Computed values

When CuAuSiTe3 (Cc) is calculated with DFT (r2SCAN), the unit cell volume is 664.3 Å³, the number of formula units Z is 4 and the volume per atom is 27.68 Å³.
We ran DFT (r2SCAN) on Ca4P2HI (R-3m) and found that its unit cell volume (hexagonal axes) is 616.1 Å³, its number of formula units Z is 3 and its volume per atom is 25.67 Å³.
When ScTaRuFe (P4mm) is calculated with DFT-PBEsol, the unit-cell volume (4 atoms) is 59.72 Å³.
When cubic Nb3Sn (Pm-3m, cubic) is calculated with DFT-PBE, the unit cell volume (4 atoms) is 75.24 Å³.
We ran DFT-PBE on tetragonal TlPb2Br5 (I4/mcm, tetragonal) and found that its unit cell volume is 1076 Å³ and its number of atoms in the cell is 32.
We ran r2SCAN+rVV10 on tetragonal ThAl4C4 (I4/m, tetragonal) and found that its cell volume V (18 atoms) is 224.3 Å³.
We ran PET-OMat-S (machine-learned potential) on trigonal ordered In0.5Ga0.5Sb (P3m1, trigonal) and found that its unit cell volume is 133.5 Å³ and its number of atoms in the cell is 4.
We ran DFT (r2SCAN) on ThTaN3 (R-3c) and found that its unit-cell volume (hexagonal axes) is 393.0 Å³ and its number of atoms in the cell is 30.
We ran DFT-PBE on tetragonal ordered Li3P0.5As0.5 (P4/mmm, tetragonal) and found that its unit-cell volume (8 atoms) is 120.8 Å³.
When InGaSe2 (I222) is calculated with DFT (r2SCAN), the cell volume is 417.8 Å³ and the number of formula units Z is 4.
We ran DFT-PBEsol on orthorhombic RbSnCl3 (Pnma, orthorhombic) and found that its unit cell volume is 630.0 Å³, its number of atoms in the cell is 20 and its volume per atom is 31.50 Å³.
We ran DFT (r2SCAN) on orthorhombic TiS (Cmcm, orthorhombic) and found that its unit cell volume (Z = 4) is 118.6 Å³.
When HfZrTi2O8 (Cm) is calculated with DFT-PBEsol, the volume of the unit cell (24 atoms) is 316.0 Å³.
We ran DFT (r2SCAN) on Th3Cd2C (Cmmm) and found that its cell volume V is 306.4 Å³, its number of atoms in the cell is 12 and its volume per atom is 25.53 Å³.
We ran r2SCAN+rVV10 on α-SnS and found that its unit cell volume (8 atoms) is 197.3 Å³.
When orthorhombic Sr2Pd3Al5 (Ibam, orthorhombic) is calculated with DFT (r2SCAN), the cell volume is 809.6 Å³ and the number of formula units Z is 4.
We ran DFT-PBE on CsAuSe (Cmcm) and found that its cell volume V (Z = 4) is 483.6 Å³.
When trigonal LiCuAl2 (P-3m1, trigonal) is calculated with PET-MAD-S 1.6 (machine-learned potential), the cell volume V (4 atoms) is 75.07 Å³.
We ran DFT (r2SCAN) on hexagonal TiCoGe (P-62m, hexagonal) and found that its unit cell volume is 122.9 Å³ and its number of atoms in the cell is 9.
We ran r2SCAN+U on Ba3Mn2ScO9 (P-3m1) and found that its cell volume (Z = 1) is 191.4 Å³.
We ran DFT (r2SCAN) on rhombohedral CsLuSeTe (R3m, rhombohedral) and found that its cell volume (hexagonal axes) is 418.7 Å³ and its number of formula units Z is 3.
We ran DFT-PBE on orthorhombic FeN2 (Pnnm, orthorhombic) and found that its cell volume (6 atoms) is 45.90 Å³ and its volume per atom is 7.650 Å³.
We ran DFT (r2SCAN) on elpasolite K2NaAlF6 and found that its unit cell volume is 528.3 Å³, its number of formula units Z is 4 and its volume per atom is 13.21 Å³.
When hexagonal Ta2ZnAl3 (P63/mmc, hexagonal) is calculated with DFT (r2SCAN), the unit cell volume is 182.4 Å³ and the number of formula units Z is 2.
When cubic Mg4Mn6O13 (I-43m, cubic) is calculated with PBE+U, the conventional cell volume is 664.2 Å³, the number of atoms in the cell is 46 and the volume per atom is 14.44 Å³.
We ran MACE-MPA-0 (machine-learned potential) on orthorhombic CoVO4 (Cmmm, orthorhombic) and found that its unit cell volume is 123.5 Å³ and its number of formula units Z is 2.
When orthorhombic ZrO2 (Pnma, orthorhombic) is calculated with PET-OMat-S+D3(BJ) (machine-learned potential), the cell volume V is 170.3 Å³, the number of atoms in the cell is 12 and the volume per atom is 14.19 Å³.
We ran r2SCANh on tetragonal Li5Lu5Mg2O12 (I-4m2, tetragonal) and found that its volume of the unit cell is 542.9 Å³, its number of atoms in the cell is 48 and its volume per atom is 11.31 Å³.
When tetragonal Ti3Mo2Zn (P4/mmm, tetragonal) is calculated with PET-OMat-S (machine-learned potential), the unit cell volume (Z = 1) is 95.63 Å³.
When monoclinic Y3BiS4Se2 (Pm, monoclinic) is calculated with PET-OMAD-S+D3(BJ) (machine-learned potential), the volume of the conventional unit cell (Z = 1) is 245.5 Å³ and the volume per atom is 24.55 Å³.
When orthorhombic Fe5CoPt6 (Immm, orthorhombic) is calculated with SevenNet-l3i5 (machine-learned potential), the conventional cell volume is 333.1 Å³, the number of atoms in the cell is 24 and the volume per atom is 13.88 Å³.
We ran DFT-PBEsol on PrMn2SiGe (Cmcm) (remark: doubtful: the run may have ended in a false, metastable or unconverged electronic or spin state) and found that its unit cell volume (20 atoms) is 319.4 Å³ and its volume per atom is 15.97 Å³.